First-principles data

Compound  Symmetry  Method  Heat of formation [eV per atom]
Ti3AuC  Pm-3m  r2SCAN  -0.72
SnSiSe3  P21/m  rev-vdW-DF2  -0.39
ZrTi$_{4}$C$_{5}$  I4/m, No. 87  PET-OMAD-S (machine-learned potential)  -0.88
CoNi$_{3}$Ge$_{2}$  P$\bar{1}$, No. 2  r2SCAN  -0.14
YBiO$_{2}$Se  Cmcm, No. 63  r2SCAN  -2.20
AsTe  P$\bar{3}$m1, No. 164  r2SCAN+rVV10  0.03
Hg$_{2}$Zn$_{3}$SSe$_{4}$  R3m, No. 160  PET-OMat-S (machine-learned potential)  -0.48
ScZr$_{3}$Cr$_{8}$Al$_{6}$C$_{6}$  Cm, No. 8  r2SCAN  -0.44
ZrCuAl2  P4/mmm  RPA@r2SCAN  -0.44
Cs$_{3}$CuSiTe$_{4}$  P2$_{1}$/c, No. 14  r2SCAN  -0.75
Cd$_{4}$ZnO$_{5}$  I4, No. 79  r2SCAN  -1.28
Ti$_{2}$Ni$_{7}$  P$\bar{3}$1m, No. 162  r2SCAN  -0.39